Q: What does r2SCAN + spin-orbit coupling give for MnRuIrAl [F-43m]?
A: The magnetic anisotropy constant is 11.1 MJ/m³ and the magnetic anisotropy energy is 3.7 meV per magnetic atom.

Task: estimate the r2SCAN + spin-orbit coupling result for Ir$_{6}$RuCr [P4/mmm].
Answer: magnetic anisotropy constant 4.89 MJ/m³ and magnetic anisotropy energy 3.4 meV per magnetic atom

Q: What does r2SCAN + spin-orbit coupling give for SnRhFeTi [F$\bar{4}$3m]?
A: The magnetic anisotropy constant is -0.29 MJ/m³ and the magnetic anisotropy energy is -0.11 meV per magnetic atom.

Q: What does r2SCAN + spin-orbit coupling give for InFe$_{2}$Hf$_{2}$ [Cmmm]?
A: The magnetic anisotropy constant is 1.80 MJ/m³, the magnetic anisotropy energy is 0.50 meV per magnetic atom, the magnetic anisotropy field is 10 T, the magnetic hardness parameter is 3.47, the bound on the energy product is 37 kJ/m³ and the spin magnetisation is 0.43 T.